tetragonal RbLi₂F₃ (rubidium lithium fluoride) in I4/mmm, no. 139 by r²SCAN+D3(BJ) → energy of formation -3.1 eV per atom
hexagonal Zr₂CN in P6₃/mmc, no. 194 by DFT-PBEsol → energy of formation -1.4 eV per atom
SrCuO2 in Cmcm by DFT-HSE06 (remark: doubtful: it includes the strain energy of another functional's geometry) → energy of formation -1.7 eV per atom
triclinic Na₂Mn₃O₇ (sodium manganese oxide) in P1̄, no. 2 by r²SCAN+U → energy of formation -2.0 eV per atom